Simulation summary

Q: What does r2SCAN give for CaAs$_{2}$ (calcium arsenide) (No. 63)?
A: The ΔE$_{f}$ is -0.80 eV per atom.